DFT results

Compound & Space group & Theory & Remark & Result \\
\hline
FeCo7Cu2Te2 & P-3m1 & DFT (r2SCAN) & - & conventional cell volume 362.9 Å³; number of formula units Z 2 \\
Y2Sc2BiS3 & Cmmm & DFT-PBEsol & - & volume of the conventional unit cell 337.5 Å³; number of atoms in the cell 16 \\
TaNbW2S8 & P1 & optB88-vdW & - & unit cell volume 225.6 Å³; number of formula units Z 1 \\
Ni2MoO6 & P-31m & r²SCAN+U & - & volume of the unit cell (9 atoms) 87.03 Å³; volume per atom 9.670 Å³ \\
SnSi7C2 & Cm & GFN1-xTB (tight binding) & - & conventional cell volume 355.1 Å³; number of atoms in the cell 20; volume per atom 17.75 Å³ \\
W2S3O3 & Fmmm & PET-MAD-S 1.6 (machine-learned potential) & - & volume of the unit cell (Z = 4) 602.0 Å³; volume per atom 18.81 Å³ \\
V3Cr & Immm & PET-OMat-S (machine-learned potential) & - & cell volume V 103.2 Å³; number of formula units Z 2; volume per atom 12.90 Å³ \\
Cr2TaNbC4 & P2/m & MACE-MPA-0 (machine-learned potential) & - & unit cell volume 78.45 Å³; number of formula units Z 1; volume per atom 9.806 Å³ \\
Ag3NO4 & P-43n & MACE-MPA-0 (machine-learned potential) & - & cell volume V (Z = 2) 207.2 Å³ \\
FeNi2Bi & Pmma & r²SCAN+rVV10 & - & unit-cell volume 1346 Å³; number of formula units Z 20 \\
MgYAg2 & P6_3/mmc & SOGGA11 & - & unit cell volume (8 atoms) 184.8 Å³ \\
TiSiO4 & Cmmm & r²SCAN+D3(BJ) & - & unit cell volume (12 atoms) 108.2 Å³; volume per atom 9.020 Å³ \\
VRu2Ni & P4/mmm & r²SCAN+rVV10 & - & conventional cell volume 49.88 Å³; number of atoms in the cell 4; volume per atom 12.47 Å³ \\
HgZn5Te6 & P3m1 & DFT (r2SCAN) & - & cell volume V (Z = 1) 356.1 Å³; volume per atom 29.67 Å³ \\
Sn3SiC & Ima2 & DFT (r2SCAN) & - & unit cell volume (20 atoms) 417.8 Å³ \\
Al5Y & P4/mmm & DFT-PBEsol & - & cell volume (Z = 1) 112.7 Å³ \\
Cs2MnBr6 & Fm-3m & PET-OMat-S (machine-learned potential) & - & unit cell volume (Z = 4) 1332 Å³; volume per atom 36.99 Å³ \\
NbAsO4 & P-1 & DFT (r2SCAN) & - & volume of the conventional unit cell (Z = 4) 331.0 Å³; volume per atom 13.79 Å³ \\
GaIn3BAs5 & Cm & DFT-PBEsol & - & unit cell volume 471.4 Å³; number of formula units Z 2; volume per atom 23.57 Å³ \\
Na8Fe2O7 & R-3 & DFT (r2SCAN) & - & unit cell volume (hexagonal axes, 51 atoms) 841.5 Å³; volume per atom 16.50 Å³ \\
CoPd2Se4 & C2/m & SG4 & - & cell volume (Z = 2) 241.3 Å³ \\
HfWO5 & I4mm & PET-OMAD-S (machine-learned potential) & - & unit-cell volume (Z = 2) 268.4 Å³ \\
C19H13BrO3S & P-1 & r²SCAN+rVV10 & - & conventional cell volume (Z = 2) 758.5 Å³; volume per atom 10.25 Å³ \\
BaRuNi3O8 & R-3m & SevenNet-0 (machine-learned potential) & - & cell volume (hexagonal axes, 39 atoms) 561.1 Å³ \\
Sr2As2O2Se3 & C2/m & MACE-MPA-0 (machine-learned potential) & - & conventional cell volume 414.2 Å³; number of atoms in the cell 18 \\
VSn & P2_13 & vdW-DF3-opt2 & - & unit cell volume 141.1 Å³; number of formula units Z 4; volume per atom 17.64 Å³ \\
SrPdGa & P-6m2 & DFT (r2SCAN) & - & unit cell volume (3 atoms) 73.92 Å³ \\
ordered GeS0.6Te0.4 & Immm & DFT-PBEsol & - & volume of the conventional unit cell (20 atoms) 434.5 Å³ \\
AuI & P4_2/ncm & rVV10 & - & volume of the conventional unit cell 265.3 Å³; number of formula units Z 4 \\
Tl2Pb2FeO6 & I4/mmm & PET-OMat-S (machine-learned potential) & doubtful: it relaxed to a cell whose proportions differ from the given one's by over 8% & unit cell volume 341.4 Å³; number of atoms in the cell 22 \\
CsCl-type LaIn & Pm-3m & AM05 & - & unit cell volume (2 atoms) 59.26 Å³; volume per atom 29.63 Å³ \\
InAlSe3 & R32 & DFT-PBEsol & - & unit-cell volume (hexagonal axes) 685.3 Å³; number of formula units Z 6 \\